SnGe$_5$Te$_6$ (Pm, monoclinic), neutral Te self-interstitial, 24-atom cell; DFT (r2SCAN); largest displacement of a host atom: 2.599 Å
In$_6$ReO$_{12}$ (R$\bar{3}$, rhombohedral), neutral Cu at an interstitial site, 38-atom cell; DFT (r2SCAN); largest displacement of a host atom: 0.362 Å
MgYAu$_2$ (P4/mmm, tetragonal), neutral Au vacancy, 32-atom cell; DFT (r2SCAN); largest displacement of a host atom: 0.194 Å
ordered Ba$_{0.5}$Sr$_{0.5}$Al$_2$O$_4$ (P$\bar{3}$1m, trigonal), neutral Al self-interstitial, 42-atom cell; DFT (r2SCAN); largest displacement of a host atom: 0.341 Å